Lu2Si2O7 in C2/m by LDA → unit cell volume (22 atoms) 269.8 Å³
ZrRuSe in F-43m by AM05 → volume of the conventional unit cell 219.1 Å³, number of atoms in the cell 12, volume per atom 18.26 Å³